Computed values

crystal; symmetry; method; minimum splitting between the top two valence bands near the VBM [eV]; m_h* along the lightest direction [m0]; hole effective mass in the heaviest direction [m0]; splitting between the spin-up and spin-down valence band maxima [eV]; vertical energy spacing from the valence band edge to the next band below [eV]
TiHf2GeO8; #82; r²SCAN+rVV10; 0.00; 2.19; 4.70; 0.00; 0.00